Calculated properties

Q: What does LDA+SOC give for MnCu₃ [Pm-3m] (remark: not the ground state)?
A: The density of states within about 0.2 eV of the Fermi level is 0.879 states/eV per atom, the largest spin moment on one atom is 3.437 μB and the largest orbital moment on one atom, in size is 0.024 μB.